[r2SCAN meta-GGA] Ti3PtC (space group Cmcm): V/N = 14 Å³/atom
[r2SCAN+rVV10] a-Al₁₉Si₁₇.₅O₆₃.₅ (remark: a learned potential made the glass): constant-volume specific heat (harmonic approximation, 100 K) = 0.251 J g⁻¹ K⁻¹, constant-volume specific heat (harmonic approximation, 150 K) = 0.413 J g⁻¹ K⁻¹, constant-volume specific heat (harmonic approximation, 200 K) = 0.552 J g⁻¹ K⁻¹, constant-volume specific heat (harmonic approximation, 250 K) = 0.667 J g⁻¹ K⁻¹, constant-volume specific heat (harmonic approximation, 300 K) = 0.762 J g⁻¹ K⁻¹, constant-volume specific heat (harmonic approximation, 400 K) = 0.901 J g⁻¹ K⁻¹